First-principles data

orthorhombic BaSn2Bi in #63 by r2SCAN+rVV10 => field gradient Vzz (Bi) -60.2 ×10²¹ V/m², field gradient's asymmetry (Bi) 0.99, quadrupole coupling size (Bi) 614 MHz, highest NQR line (Bi) 93.8 MHz